DFT results

When Zn4Te3Se [P-43m] is calculated with r2SCAN+rVV10, the unit cell volume (8 atoms) is 213.6 Å³ and the volume per atom is 26.70 Å³.